Calculated properties

When TlAgTcBr6 (P312) is calculated with r2SCAN+rVV10, the valence-band hole effective mass within the ab plane is 1.4 m_0 and the hole effective mass along the c axis is 1.3 m_0. We ran r2SCAN on Li2YScSe4 (P2/m) and found that its mh* (2° from a*) is 0.51 m_0, its hole effective mass at 2 degrees from the crystallographic c direction is 1.1 m_0 and its b-axis hole effective mass is 1.2 m_0. We ran r2SCAN+U on V2SiO4 (Pnma) and found that its b-axis hole effective mass is 7.2 m_0 and its hole effective mass along the c axis is 8.3 m_0. We ran r2SCAN on CaF2 (P42/mnm) and found that its valence-band hole effective mass within the ab plane is 5.4 m_0 and its hole effective mass along the c axis is 4.8 m_0.